According to r2SCAN, CuInSiS4 in I-4 has a G-modulus of 24 GPa and an elastic modulus (E) of 61 GPa.
According to r2SCAN, AgCu2F8 in P21/c has a single-crystal elastic constant C11 of 37.0 GPa, a single-crystal elastic constant C12 of 21.1 GPa, a single-crystal elastic constant C13 of 16.6 GPa, a single-crystal elastic constant C22 of 68.0 GPa, a single-crystal elastic constant C23 of 22.9 GPa and a single-crystal elastic constant C33 of 77.0 GPa.
At the PBEsol level, CaCr2In4 in I4/mmm (remark: not the ground state) shows a N(E) within ~0.2 eV of EF of 0.622 states/eV per atom, a spin polarization near the Fermi level of -23.89 %, a G_VRH of 30.31 GPa, an aggregate Young's modulus Y (VRH) of 77.57 GPa, an elastic stiffness c11 of 102.7 GPa and an elastic stiffness c12 of 48.59 GPa.
At the r2SCAN+D3(BJ) level, Sc3VO4Br4 in Fmm2 shows a D_calc of 4.017 g/cm^3, an average nearest-neighbour interatomic distance of 2.217 Å, an a-axis lattice constant of 7.037 Å, a length of lattice vector b of 7.774 Å, a c of 17.21 Å and a mean separation ⟨d⟩ between scandium and its 4 closest neighbors of 2.097 Å.
At the optB88-vdW level, NaHg2GaS4 in Ama2 (remark: doubtful: it includes the strain energy of another functional's geometry) shows an energy per atom referenced to the I-42m atomic arrangement of 28.76 meV/atom.
According to r2SCAN+rVV10, a-C55H45 (at.%, 2.090 g/cc) (remark: a learned potential made the glass) has an elastic modulus (E) of 212.968 GPa, a ⟨CN⟩ of 3.529, an average nearest-neighbor bond length of 1.489 Å, a formation energy relative to the pure elements of 0.162 eV atom⁻¹ and a hydrostatic stress (compression positive) of 16.333 GPa.
According to PET-OMat-S (machine-learned potential), LaNi in R-3m has a lowest zone-center optical phonon frequency (negative if imaginary) of 46.83 1/cm.
At the r2SCAN level, FrIO3 in R3m shows a closest I–O contact distance of 1.81 Å and a closest Fr–O contact distance of 3.29 Å.
According to r2SCAN, Y2Pd15Ag2 in R-3m has an imaginary part of the interband dielectric function at 0.5 eV of 88, an imaginary part of the interband dielectric function at 0.75 eV of 57, an imaginary part of the interband dielectric function at 1 eV of 43, an imaginary part of the interband dielectric function at 1.25 eV of 30, an imaginary part of the interband dielectric function at 1.5 eV of 23 and an imaginary part of the interband dielectric function at 2 eV of 17.
According to r2SCAN+rVV10, FeAl3Si2 (001) [Pbcn] on BaSnO3 (110) [Pm-3m], coincidence cell 2 has a minimum interfacial distance of 1.75 Å and an interface dipole of 0.536 eV.
According to r2SCAN+rVV10, Y2Ru in I4/mmm has an imaginary part of the interband dielectric function at 3 eV of 13 and an imaginary part of the interband dielectric function at 5 eV of 8.2.
At the r2SCAN level, Ta2Ni3S8 in Pbam shows an electron effective mass of 0.79 mₑ.